Calculated properties

Formula; Space group; Method; Result
monoclinic Ni3Al4; C2/m, #12; PET-OMAD-S (machine-learned potential); "unit cell volume (Z = 2) 197.9 Å³; volume per atom 14.14 Å³"
tetragonal RbIrSi; P4/nmm, #129; vdW-DF3-opt2; "unit cell volume 171.8 Å³; number of formula units Z 2; volume per atom 28.63 Å³"
Cs3SbS3; P213; r²SCAN+rVV10; "unit cell volume 1066 Å³; number of atoms in the cell 28; volume per atom 38.06 Å³"
CaMg2Ru; Cmcm; vdW-DF2; "unit cell volume 369.0 Å³; number of formula units Z 4"